Within r2SCAN, Sn₃Si₃Bi (space group P3m1) is found to have a density of 5.26 g/cm3, a signed distance to the hull of all other phases (positive above) of 131 meV per atom and a cohesion energy of 3.59 eV/atom.
CaAlSiO4F (space group C2/c) was studied in r2SCAN, where its density equals 3.44 g/cm3, its signed distance to the hull of all other phases (positive above) equals -2 meV per atom and its cohesion energy equals 6.25 eV/atom.
Within r2SCAN, VScGe (space group I4/mmm) (NM calculation) is found to have a density of 5.48 g/cm3, a cohesion energy of 4.84 eV/atom and a total DOS at the Fermi energy of 1.051 per eV per atom.
amorphous germanium-selenium-sulfur (48 at.% Ge, 32 at.% Se and 20 at.% S) was studied in r²SCAN+rVV10 (remark: a learned potential made the glass), where its density equals 4.32 g/cm3.
Within r²SCAN+rVV10, amorphous La75Mg25 oxynitride with 13% N (remark: a learned potential made the glass) is found to have a density of 5.74 g/cm3.
Zn₂AcPAsN₃ (space group Cm) was studied in r2SCAN, where its density equals 6.766 g/cm3, its mean distance to the closest neighbouring atom equals 1.934 Å, its cell length a equals 7.192 Å, its cell length b equals 7.197 Å, its c-axis lattice parameter equals 5.874 Å and its β (conventional cell) equals 125.3 degrees.
Within r²SCAN+rVV10, amorphous germanium-silicon-arsenic-selenium (21 at.% Ge, 18 at.% Si, 27 at.% As and 34 at.% Se) (remark: a learned potential made the glass) is found to have a density of 4.270 g/cm3, a Young's modulus of 32.299 GPa, a ⟨CN⟩ of 3.040, an avg. bond length of 2.417 Å and a formation energy E_f of -0.101 eV/atom.
Chevrel-phase Mo₆DySe₈ was studied in r2SCAN, where its density equals 7.38 g/cm3, its signed distance to the hull of all other phases (positive above) equals 14 meV per atom and its total DOS at the Fermi energy equals 0.51 per eV per atom.
Mg2PdO4 (space group Imma) was studied in r2SCAN, where its density equals 4.77 g/cm3, its signed distance to the hull of all other phases (positive above) equals 17 meV per atom and its cohesion energy equals 4.63 eV/atom.
A15 RhNb₃ was studied in r2SCAN, where its density equals 9.29 g/cm3, its cohesion energy equals 6.50 eV/atom and its total DOS at the Fermi energy equals 0.556 per eV per atom.
Ni₂CaSi (space group P6₃/mmc) was studied in r2SCAN, where its density equals 4.61 g/cm3, its signed distance to the hull of all other phases (positive above) equals -29 meV per atom, its cohesion energy equals 4.56 eV/atom and its total DOS at the Fermi energy equals 0.54 per eV per atom.
amorphous Ti70Si30 oxide was studied in r²SCAN+rVV10 (remark: a learned potential made the glass), where its density equals 3.312 g/cm3, its Young's modulus equals 92.288 GPa, its mean number of nearest neighbours around a cation equals 4.928, its avg. bond length equals 1.844 Å and its formation energy E_f equals -3.156 eV/atom.
alpha-WB was studied in r2SCAN, where its density equals 15.63 g/cm3, its mean distance to the closest neighbouring atom equals 2.102 Å, its cell length a equals 3.130 Å, its c-axis lattice parameter equals 16.89 Å and its mean W-site bond distance (CN = 7) equals 2.348 Å. Measurements on it find a density of 15730 kg/m³, or 15.73 g/cm³ (tetragonal) and a = 3.115, c = 16.93 Å (α, MoB type).
NiLi₂O₂ (space group P-3m1) was studied in r²SCAN+U, where its density equals 4.18 g/cm3 and its signed distance to the hull of all other phases (positive above) equals 0 meV per atom.
PtSnMoS₆ (space group Cm) was studied in r²SCAN+rVV10, where its density equals 5.392 g/cm3, its mean distance to the closest neighbouring atom equals 2.393 Å, its cell length a equals 18.86 Å, its cell length b equals 3.502 Å, its c-axis lattice parameter equals 5.616 Å and its β (conventional cell) equals 91.94 degrees.
Within r²SCAN+rVV10, Pd₂S (space group Imma) is found to have a density of 8.24 g/cm3, a signed distance to the hull of all other phases (positive above) of 72 meV per atom, a cohesion energy of 4.26 eV/atom and a total DOS at the Fermi energy of 0.20 per eV per atom.
ZrHfB₄ (space group Pmma) (periodic 2/2 multilayer) was studied in r2SCAN, where its density equals 8.588 g/cm3, its mean distance to the closest neighbouring atom equals 2.049 Å, its cell length a equals 5.459 Å, its cell length b equals 3.517 Å, its c-axis lattice parameter equals 6.303 Å and its mean interatomic distance between zirconium and its 12 nearest neighbouring atoms equals 2.534 Å.
a-Al₂₄Y₁₆O₆₀ was studied in r²SCAN+rVV10 (remark: a learned potential made the glass), where its density equals 4.04 g/cm3.
Within r2SCAN, iron-zirconium-boron metallic glass (56 at.% Fe, 19 at.% Zr and 25 at.% B) (remark: a learned potential made the glass) is found to have a density of 6.986 g/cm3 and a formation energy E_f of -0.092 eV/atom.
Within r²SCAN+rVV10, MoNi₂Se₅ (space group P3m1) is found to have a density of 6.64 g/cm3, a signed distance to the hull of all other phases (positive above) of 52 meV per atom, a cohesion energy of 4.13 eV/atom and a total DOS at the Fermi energy of 0.31 per eV per atom.
Within r²SCAN+U, FeHfS₃O₁₂ (space group Cc) is found to have a density of 3.47 g/cm3.
Within r²SCAN+rVV10, amorphous Si66Al22Ca12 oxide (remark: a learned potential made the glass; the cells have voids) is found to have a density of 2.46 g/cm3.
Within r2SCAN, GaWSi (space group Cmce) is found to have a density of 10.25 g/cm3, a signed distance to the hull of all other phases (positive above) of 147 meV per atom, a cohesion energy of 5.21 eV/atom and a total DOS at the Fermi energy of 0.39 per eV per atom.
Within r2SCAN, Sn₂TiO₆ (space group P-31c) is found to have a density of 6.179 g/cm3, a mean distance to the closest neighbouring atom of 1.991 Å, a cell length a of 5.147 Å and a c-axis lattice parameter of 8.934 Å.